Within PBEsol, Al₂GaN₃ (P6₃mc) (-0.5% biaxial strain in the (0001) plane) is found to have a wavenumber of the lowest-lying optical phonon at the Brillouin zone centre (negative if imaginary) of 86.41 cm^-1, an orientation-averaged phonon thermal conductivity at 300 K of 155.6 W m-1 K-1, a κ_L perpendicular to c at 300 K of 188.0 W m-1 K-1, a phonon thermal conductivity along the c-axis at 300 K of 90.75 W m-1 K-1 and an orientation-averaged phonon thermal conductivity at 300 K for isotopically pure material of 163.3 W m-1 K-1.
Within rVV10, InGaS3 (Cmc21) (+1.5% biaxial strain in the (010) plane) is found to have a wavenumber of the lowest-lying optical phonon at the Brillouin zone centre (negative if imaginary) of 40.03 cm^-1.
Y4Ti4Pb3Ge (I4mm) was studied in PBEsol, where its wavenumber of the lowest-lying optical phonon at the Brillouin zone centre (negative if imaginary) equals 64.82 cm^-1.
AlGaAs₂ (P2/m) was studied in PBEsol, where its wavenumber of the lowest-lying optical phonon at the Brillouin zone centre (negative if imaginary) equals 49.51 cm^-1, its orientation-averaged phonon thermal conductivity at 300 K equals 21.79 W m-1 K-1 and its orientation-averaged phonon thermal conductivity at 300 K for isotopically pure material equals 22.04 W m-1 K-1. Experimentally, Al0.5Ga0.5As (alloy, F-43m) has a thermal conductivity of 11 W/(m K) (alloy).
Within HISS, BaCdO2 (P4/mmm) is found to have a wavenumber of the lowest-lying optical phonon at the Brillouin zone centre (negative if imaginary) of -207.9 cm^-1.
Cu2TiCl6 (R3) was studied in rVV10, where its wavenumber of the lowest-lying optical phonon at the Brillouin zone centre (negative if imaginary) equals 61.57 cm^-1.
Within HSE06, CuScSe₂ (R-3m) is found to have a wavenumber of the lowest-lying optical phonon at the Brillouin zone centre (negative if imaginary) of 64.73 cm^-1.
Within rVV10, SnTlAgCl₅F (P1) is found to have a wavenumber of the lowest-lying optical phonon at the Brillouin zone centre (negative if imaginary) of 28.48 cm^-1.